Calculated properties

Within DFT-r2SCAN, MgAl6O10 (space group Cm) (remark: signs depend on the cell's orientation) is found to have an electrooptic constant r33 of -0.10 pm/V, an electrooptic constant r13 of -0.06 pm/V, an electrooptic constant r23 of -0.05 pm/V, an electrooptic constant r11 of -0.05 pm/V, an electrooptic constant r31 of -0.04 pm/V and an electrooptic constant r51 of -0.02 pm/V.